Computed values

barium cerium zinc phosphide (BaCe2ZnP4) (Cmcm); r2SCAN+rVV10; cell volume V: 793.9 Å³; number of formula units Z: 4
Th3Ga4 intermetallic (Immm); GGA-PBE; cell volume V: 343.4 Å³; number of formula units Z: 2
lithium tantalum bismuth oxide (Li2TaBiO6) (R3); r²SCAN; cell volume V (hexagonal axes): 329.5 Å³; number of atoms in the cell: 30
K4HClBr2 (P2/m); HSE; cell volume V (Z = 1): 261.5 Å³; volume per atom: 32.69 Å³
EuAu2GaAl (P4/nmm); r²SCAN; cell volume V (Z = 2): 206.1 Å³
lithium tetraiodoaluminate (P-4m2); PBE+D3(BJ); cell volume V: 199.3 Å³; number of formula units Z: 1
InB5P4As2 (P3m1); optB88-vdW; cell volume V (Z = 1): 178.3 Å³
beryllium hexaaluminate (P2_1/c); rev-vdW-DF2; cell volume V: 1200 Å³; number of atoms in the cell: 136
half-Heusler HfPtGe; GGA-PBE; cell volume V: 235.0 Å³; number of atoms in the cell: 12; volume per atom: 19.59 Å³
calcium tin titanium oxide (CaSnTi2O6) (P4/mmm); GGA-PBE; cell volume V: 120.2 Å³; number of atoms in the cell: 10; volume per atom: 12.02 Å³
strontium aluminum titanium oxide (SrAl2TiO6) (I-42m); rigid-ion Morse (force field) (remark: doubtful: it relaxed to a cell whose proportions differ from the given one's by over 8%); cell volume V (Z = 2): 211.0 Å³
HfSiO4 (Cmmm); PET-OMAD-S (machine-learned potential); cell volume V (Z = 2): 121.2 Å³
W3MoO12 (I4mm); r²SCAN; cell volume V: 449.2 Å³; number of atoms in the cell: 32
CsH2AsO3S (Cm); r²SCAN; cell volume V (16 atoms): 288.0 Å³
silicon (C2/m); SCC-DFTB (tight binding); cell volume V: 339.4 Å³; number of atoms in the cell: 16
Ca2Fe2GeO7 (P-42_1m); PBE+U; cell volume V (24 atoms): 340.8 Å³; volume per atom: 14.20 Å³
hafnium molybdenum oxide (HfMo3O8) (P6_3mc); r²SCAN; cell volume V (24 atoms): 288.7 Å³; volume per atom: 12.03 Å³
TiCuAl2 intermetallic (Fm-3m); r²SCAN; cell volume V: 232.8 Å³; number of formula units Z: 4
Sr2CuAu2 intermetallic (Immm); r²SCAN; cell volume V (Z = 2): 253.7 Å³
palladium indium arsenide (Pd7InAs2) (I4/mmm); r²SCAN; cell volume V (20 atoms): 328.0 Å³; volume per atom: 16.40 Å³
TiZrSSe3 (P3m1); BEEF-vdW; cell volume V: 152.6 Å³; number of formula units Z: 1; volume per atom: 25.43 Å³
Pd2Pt7AuAg intermetallic (Cm); EAM (force field); cell volume V (Z = 2): 332.1 Å³
L12 Fe3Ga (Pm-3m); r²SCAN; cell volume V: 48.28 Å³; number of atoms in the cell: 4; volume per atom: 12.07 Å³
potassium yttrium uranium sulfide (K3Y2US6) (C2/m); r2SCAN+rVV10; cell volume V (24 atoms): 626.2 Å³
ScPS2 (Cm); r²SCAN; cell volume V (Z = 4): 384.0 Å³
Li2NiRhO4 (P2/m); r²SCAN; cell volume V (Z = 1): 71.36 Å³
Zn5Pb intermetallic (R32); HSE; cell volume V (hexagonal axes, Z = 3): 345.9 Å³
Ti4GaC2S (P-6m2); TM; cell volume V: 103.5 Å³; number of formula units Z: 1
WSiTe (P4/nmm); r2SCAN+D4; cell volume V: 118.5 Å³; number of atoms in the cell: 6; volume per atom: 19.75 Å³
magnesium copper phosphide (MgCuP) (Pnma); r2SCAN+rVV10; cell volume V (12 atoms): 174.6 Å³
NaAg3ZrSe2S2 (Cmm2); PET-MAD-S 1.6+D3(BJ) (machine-learned potential); cell volume V (Z = 2): 466.5 Å³
RuZn7 intermetallic (Fm-3m); PET-OMat-S (machine-learned potential); cell volume V (32 atoms): 460.5 Å³